Simulation summary

orthorhombic SrPt (space group #62) was studied in r²SCAN, where its ε′(633 nm) equals 2.0 and its imaginary part of the relative permittivity at 633 nm equals 13.

Ca2IrGa3 (space group R-3m) was studied in r²SCAN, where its ε′(633 nm) equals -8.1 and its imaginary part of the relative permittivity at 633 nm equals 14.